[r2SCAN+rVV10] CuNaS [Pnma, orthorhombic]: net spin moment = 0.0 μ_B/atom